Calculated properties

| formula | symmetry | functional | result |
|---|---|---|---|
| Co₂RhIr₂ | Cmmm | DFT-r2SCAN | electric field gradient V_zz at Co -3.08 ×10²¹ V/m²; asymmetry parameter η of the Co EFG tensor 0.07; unsigned quadrupole coupling constant (QCC) of Co 31.2 MHz; highest nuclear quadrupole resonance frequency of cobalt 6.69 MHz; electric field gradient V_zz at Rh -0.92 ×10²¹ V/m² |
| La₅Mg₄Ga | P4/mmm | DFT-r2SCAN | electric field gradient V_zz at Ga -3.51 ×10²¹ V/m²; asymmetry parameter η of the Ga EFG tensor 0.00; unsigned quadrupole coupling constant (QCC) of Ga 14.5 MHz; highest nuclear quadrupole resonance frequency of gallium 7.26 MHz |
| Sc₂MgZr₃ | Cmcm | DFT-r2SCAN | electric field gradient V_zz at Mg 0.20 ×10²¹ V/m²; asymmetry parameter η of the Mg EFG tensor 0.25; unsigned quadrupole coupling constant (QCC) of Mg 0.971 MHz; highest nuclear quadrupole resonance frequency of magnesium 0.288 MHz |
| La₂Ni₉Zn | Cmmm | DFT-r2SCAN | electric field gradient V_zz at La 7.29 ×10²¹ V/m²; asymmetry parameter η of the La EFG tensor 0.07; unsigned quadrupole coupling constant (QCC) of La 36.3 MHz; highest nuclear quadrupole resonance frequency of lanthanum 7.78 MHz; electric field gradient V_zz at Zn 7.23 ×10²¹ V/m²; asymmetry parameter η of the Zn EFG tensor 0.83 |